First-principles data

r2SCAN+D3(BJ) run on tetragonal Rh₈V in I4/mmm finished: unit cell volume (18 atoms) = 241.7 Å³
DFT (r2SCAN) run on tetragonal ZnAuMg₂Ba in I4mm finished: unit cell volume = 255.2 Å³, number of formula units Z = 2